DFT results

Task: estimate the TM result for VCsOBr3Cl (space group P1) (same cell size and shape as RbVOBr3Cl).
Answer: theoretical smallest direct gap 1.113 eV